DFT results

Sr2Ba3Si2N6 (C2/c, #15), negative charge carriers (e⁻) / HSE06 + SOC / Seebeck coefficient at 600 K (doping 1e+18 per cm³): -496 μV/K / Seebeck coefficient at 600 K (doping 1e+19 per cm³): -300 μV/K / Seebeck coefficient at 600 K (doping 1e+20 per cm³): -124 μV/K
Sr4CaO5 (strontium calcium oxide) (I4/m, #87), negative charge carriers (e⁻) / r2SCAN + SOC / Seebeck coefficient at 600 K (doping 1e+18 per cm³): -611 μV/K / Seebeck coefficient at 600 K (doping 1e+19 per cm³): -414 μV/K / Seebeck coefficient at 600 K (doping 1e+20 per cm³): -222 μV/K / Seebeck coefficient at 600 K (doping 1e+21 per cm³): -68 μV/K
InCdSbTe (R3m, #160), negative charge carriers (e⁻) / r2SCAN + SOC (remark: The undoped crystal's own electrons and holes change the coefficient by 10 μV/K or more up to 10¹⁸ per cm³ at 900 K, and the second set's often at heavier doping and lower temperature too. Those values hang on the gap, and on giving electrons and holes the same relaxation time. r2SCAN usually makes a gap too narrow. HSE06 gives these bands a gap of 0.55 eV) / Seebeck coefficient at 600 K (doping 1e+18 per cm³): -193 μV/K / Seebeck coefficient at 600 K (doping 1e+19 per cm³): -80 μV/K
ZnSr2AsN (P21/m, #11), holes / r2SCAN + SOC (remark: The undoped crystal's own electrons and holes change the coefficient by 10 μV/K or more up to 10¹⁸ per cm³ at 900 K, and the second set's often at heavier doping and lower temperature too. Those values hang on the gap, and on giving electrons and holes the same relaxation time. r2SCAN usually makes a gap too narrow) / Seebeck coefficient at 600 K (doping 1e+18 per cm³): 541 μV/K / Seebeck coefficient at 600 K (doping 1e+19 per cm³): 345 μV/K / Seebeck coefficient at 600 K (doping 1e+20 per cm³): 165 μV/K / Seebeck coefficient at 600 K (doping 1e+21 per cm³): 31 μV/K
LiSrAl3N4 (P-1), holes / r2SCAN + SOC / Seebeck coefficient at 600 K (doping 1e+18 per cm³): 662 μV/K / Seebeck coefficient at 600 K (doping 1e+19 per cm³): 464 μV/K / Seebeck coefficient at 600 K (doping 1e+20 per cm³): 269 μV/K / Seebeck coefficient at 600 K (doping 1e+21 per cm³): 96 μV/K
BaGa4O7 (barium gallium oxide) (P63/m, #176), negative charge carriers (e⁻) / HSE06 + SOC / Seebeck coefficient at 600 K (doping 1e+18 per cm³): -438 μV/K / Seebeck coefficient at 600 K (doping 1e+19 per cm³): -245 μV/K / Seebeck coefficient at 600 K (doping 1e+20 per cm³): -92 μV/K
C2H3AgN4 (C2/c, #15), negative charge carriers (e⁻) / r2SCAN + SOC / Seebeck coefficient at 600 K (doping 1e+18 per cm³): -653 μV/K / Seebeck coefficient at 600 K (doping 1e+19 per cm³): -455 μV/K / Seebeck coefficient at 600 K (doping 1e+20 per cm³): -260 μV/K / Seebeck coefficient at 600 K (doping 1e+21 per cm³): -88 μV/K
RbAgF3 (rubidium silver fluoride) (I4/mcm, #140), holes / r2SCAN + SOC (remark: The undoped crystal's own electrons and holes change the coefficient by 10 μV/K or more up to 10²¹ per cm³ at 300 K, up to 10²¹ at 600 K and up to 10²¹ at 900 K, and the second set's often at heavier doping and lower temperature too. Those values, of which some even have their sign reversed, hang on the overlap, and on giving electrons and holes the same relaxation time. r2SCAN can close a real gap. HSE06 gives these bands no gap) / Seebeck coefficient at 600 K (doping 1e+18 per cm³): -8 μV/K / Seebeck coefficient at 600 K (doping 1e+19 per cm³): -8 μV/K / Seebeck coefficient at 600 K (doping 1e+20 per cm³): -8 μV/K / Seebeck coefficient at 600 K (doping 1e+21 per cm³): 0 μV/K
TeSO4 (Ima2), electrons / r2SCAN + SOC / Seebeck coefficient at 600 K (doping 1e+18 per cm³): -695 μV/K / Seebeck coefficient at 600 K (doping 1e+19 per cm³): -496 μV/K / Seebeck coefficient at 600 K (doping 1e+20 per cm³): -299 μV/K / Seebeck coefficient at 600 K (doping 1e+21 per cm³): -115 μV/K
Rb2PdC2 (P-3m1), electrons / r2SCAN + SOC / Seebeck coefficient at 600 K (doping 1e+18 per cm³): -607 μV/K / Seebeck coefficient at 600 K (doping 1e+19 per cm³): -410 μV/K / Seebeck coefficient at 600 K (doping 1e+20 per cm³): -219 μV/K / Seebeck coefficient at 600 K (doping 1e+21 per cm³): -71 μV/K
Ag2PO3F (C2/c, #15), negative charge carriers (e⁻) / HSE06 + SOC / Seebeck coefficient at 600 K (doping 1e+18 per cm³): -490 μV/K / Seebeck coefficient at 600 K (doping 1e+19 per cm³): -294 μV/K / Seebeck coefficient at 600 K (doping 1e+20 per cm³): -119 μV/K
CuHg2AlTe4 (copper mercury aluminum telluride) (Pmn21, #31), negative charge carriers (e⁻) / r2SCAN + SOC (remark: The undoped crystal's own electrons and holes change the coefficient by 10 μV/K or more up to 10¹⁸ per cm³ at 900 K, and the second set's often at heavier doping and lower temperature too. Those values hang on the gap, and on giving electrons and holes the same relaxation time. r2SCAN usually makes a gap too narrow. HSE06 gives these bands a gap of 0.80 eV) / Seebeck coefficient at 600 K (doping 1e+18 per cm³): -233 μV/K / Seebeck coefficient at 600 K (doping 1e+19 per cm³): -105 μV/K / Seebeck coefficient at 600 K (doping 1e+20 per cm³): -105 μV/K
Sr3SeO6 (P21/c, #14), holes / HSE06 + SOC (remark: The holes are so heavy that they may hop rather than move in bands, which the calculation assumes) / Seebeck coefficient at 600 K (doping 1e+18 per cm³): 857 μV/K / Seebeck coefficient at 600 K (doping 1e+19 per cm³): 658 μV/K / Seebeck coefficient at 600 K (doping 1e+20 per cm³): 460 μV/K / Seebeck coefficient at 600 K (doping 1e+21 per cm³): 264 μV/K
CdZnSe2 (cadmium zinc selenide) (P3m1, #156), negative charge carriers (e⁻) / HSE06 + SOC / Seebeck coefficient at 600 K (doping 1e+18 per cm³): -321 μV/K / Seebeck coefficient at 600 K (doping 1e+19 per cm³): -144 μV/K / Seebeck coefficient at 600 K (doping 1e+20 per cm³): -43 μV/K
Mg2ZnP2 (P3m1), electrons / r2SCAN + SOC / Seebeck coefficient at 600 K (doping 1e+18 per cm³): -590 μV/K / Seebeck coefficient at 600 K (doping 1e+19 per cm³): -392 μV/K / Seebeck coefficient at 600 K (doping 1e+20 per cm³): -206 μV/K / Seebeck coefficient at 600 K (doping 1e+21 per cm³): -81 μV/K
Sr4CaF10 (I4/m), electrons / r2SCAN + SOC / Seebeck coefficient at 600 K (doping 1e+18 per cm³): -503 μV/K / Seebeck coefficient at 600 K (doping 1e+19 per cm³): -307 μV/K / Seebeck coefficient at 600 K (doping 1e+20 per cm³): -131 μV/K
Ba3Sc4O9 (barium scandium oxide) (R-3, #148), negative charge carriers (e⁻) / r2SCAN + SOC / Seebeck coefficient at 600 K (doping 1e+18 per cm³): -760 μV/K / Seebeck coefficient at 600 K (doping 1e+19 per cm³): -561 μV/K / Seebeck coefficient at 600 K (doping 1e+20 per cm³): -363 μV/K / Seebeck coefficient at 600 K (doping 1e+21 per cm³): -164 μV/K
Rb3OBr (Pm-3m, #221), negative charge carriers (e⁻) / r2SCAN + SOC (remark: The undoped crystal's own electrons and holes change the coefficient by 10 μV/K or more up to 10¹⁸ per cm³ at 900 K, and the second set's often at heavier doping and lower temperature too. Those values hang on the gap, and on giving electrons and holes the same relaxation time. r2SCAN usually makes a gap too narrow. HSE06 gives these bands a gap of 1.61 eV) / Seebeck coefficient at 600 K (doping 1e+18 per cm³): -456 μV/K / Seebeck coefficient at 600 K (doping 1e+19 per cm³): -262 μV/K / Seebeck coefficient at 600 K (doping 1e+20 per cm³): -101 μV/K
KNO2 (Cm, #8), holes / HSE06 + SOC / Seebeck coefficient at 600 K (doping 1e+18 per cm³): 809 μV/K / Seebeck coefficient at 600 K (doping 1e+19 per cm³): 610 μV/K / Seebeck coefficient at 600 K (doping 1e+20 per cm³): 412 μV/K / Seebeck coefficient at 600 K (doping 1e+21 per cm³): 219 μV/K
Y2MgTe4 (yttrium magnesium telluride) (C2/m, #12), holes / HSE06 + SOC / Seebeck coefficient at 600 K (doping 1e+18 per cm³): 541 μV/K / Seebeck coefficient at 600 K (doping 1e+19 per cm³): 348 μV/K / Seebeck coefficient at 600 K (doping 1e+20 per cm³): 180 μV/K / Seebeck coefficient at 600 K (doping 1e+21 per cm³): 57 μV/K
Cu2O (copper oxide) (Cmcm, #63), negative charge carriers (e⁻) / r2SCAN + SOC (remark: The undoped crystal's own electrons and holes change the coefficient by 10 μV/K or more up to 10¹⁸ per cm³ at 600 K and up to 10¹⁹ at 900 K, and the second set's often at heavier doping and lower temperature too. Those values hang on the gap, and on giving electrons and holes the same relaxation time. r2SCAN usually makes a gap too narrow. HSE06 gives these bands a gap of 1.89 eV) / Seebeck coefficient at 600 K (doping 1e+18 per cm³): -535 μV/K / Seebeck coefficient at 600 K (doping 1e+19 per cm³): -429 μV/K / Seebeck coefficient at 600 K (doping 1e+20 per cm³): -234 μV/K / Seebeck coefficient at 600 K (doping 1e+21 per cm³): -70 μV/K
RbSH (P21/m, #11), negative charge carriers (e⁻) / HSE06 + SOC / Seebeck coefficient at 600 K (doping 1e+18 per cm³): -463 μV/K / Seebeck coefficient at 600 K (doping 1e+19 per cm³): -268 μV/K / Seebeck coefficient at 600 K (doping 1e+20 per cm³): -104 μV/K
Cs4Mg3H10 (Cmce), holes / r2SCAN + SOC / Seebeck coefficient at 600 K (doping 1e+18 per cm³): 733 μV/K / Seebeck coefficient at 600 K (doping 1e+19 per cm³): 535 μV/K / Seebeck coefficient at 600 K (doping 1e+20 per cm³): 337 μV/K / Seebeck coefficient at 600 K (doping 1e+21 per cm³): 146 μV/K
AlBaSiH (P3m1, #156), holes / HSE06 + SOC / Seebeck coefficient at 600 K (doping 1e+18 per cm³): 626 μV/K / Seebeck coefficient at 600 K (doping 1e+19 per cm³): 429 μV/K / Seebeck coefficient at 600 K (doping 1e+20 per cm³): 245 μV/K / Seebeck coefficient at 600 K (doping 1e+21 per cm³): 123 μV/K